orthorhombic Sr<sub>4</sub>GaTaO<sub>8</sub> (Cmmm, No. 65) by r²SCAN → shear elastic modulus 72.5 GPa, Young's modulus (Y) 184 GPa, negative ratio of transverse to axial strain 0.27, density ρ 6.21 g cm⁻³, inverse volume compressibility 133 GPa, Ranganathan–Ostoja-Starzewski anisotropy index 0.03
Sc3CoNi (Pmmn) by r²SCAN → shear elastic modulus 31.8 GPa, Young's modulus (Y) 85.5 GPa, negative ratio of transverse to axial strain 0.34, density ρ 4.74 g cm⁻³, inverse volume compressibility 90.2 GPa, Ranganathan–Ostoja-Starzewski anisotropy index 0.85
monoclinic Sr<sub>8</sub>PtSi<sub>2</sub>O<sub>14</sub> (C2, No. 5) by r²SCAN → shear elastic modulus 40.9 GPa, Young's modulus (Y) 107 GPa, negative ratio of transverse to axial strain 0.31, density ρ 5.35 g cm⁻³, inverse volume compressibility 91.0 GPa, Ranganathan–Ostoja-Starzewski anisotropy index 0.65
triclinic CuCr<sub>2</sub>O<sub>6</sub> (P-1, No. 2) by r2SCAN+U → shear elastic modulus 36.7 GPa, Young's modulus (Y) 90.1 GPa, negative ratio of transverse to axial strain 0.23, density ρ 3.99 g cm⁻³, inverse volume compressibility 44.4 GPa, Ranganathan–Ostoja-Starzewski anisotropy index 2.6